We ran PBE+D3 on GaAlAsSb [No. 160] and found that its volume of the conventional unit cell (hexagonal axes) is 317.0 Å³ and its number of atoms in the cell is 12. When Pd3Ni2AgIn2 [No. 160] is calculated with SevenNet-0 (machine-learned potential), the volume of the conventional unit cell (hexagonal axes, Z = 3) is 385.2 Å³ and the volume per atom is 16.05 Å³.